First-principles data

orthorhombic divanadium pentoxide (space group Pmmn, orthorhombic) | r2SCAN+U | computed Kane energy at the minimum direct band gap 0.00 eV | computed optical absorption edge minus bandgap 0.42 eV | birefringence at 589 nm 0.207 | index of refraction n for 589 nm light 2.62; vs measured: refractive index = 2.42